monoclinic Bi4AuAg3Sr4 (Cm, monoclinic) by PBEsol → unit cell volume (24 atoms) 679.7 Å³
2H-niobium disulfide by r2SCAN+D3(BJ) → unit cell volume 114.6 Å³, number of atoms in the cell 6